First-principles data

compound, space group, case, method, ħω_max [meV]
tetragonal CaNi₂P₂, I4/mmm, -, r2SCAN, 46
orthorhombic CaAg, Cmcm, -, r2SCAN, 22
rhombohedral LiSr₄Tm₃Se₈, R3̄m, -, r2SCAN, 25
A-type Y₂O₃, -, free carriers (electrons), PBEsol on HSE06 bands, 81
hexagonal Zr₄InSnC₂, P6̄m2, -, r2SCAN, 71
CuSe2, Pa-3, -, r2SCAN, 34
tetragonal Sr₂Pb₃, P4/mbm, -, PBEsol+SOC, 16
cubic Er₆Cu₁₆Al₇, Fm3̄m, -, r2SCAN, 42